Simulation summary

r2SCAN predicts that Sr2Pd3CuSb4 (P-4m2) has a distance to the convex hull of 6 meV atom⁻¹, a cohesive energy of 3.74 eV per atom, a D(EF) of 0.38 per eV per atom, a γ_bare of 8.9 mJ/(mol K²), a ρ of 7.46 g/cc and a formation energy with SOC of -0.744 eV per atom.